Task: estimate the DFT (r2SCAN) result for Y2Rh6BC in Fm-3m.
Answer: volume 14 Å³/atom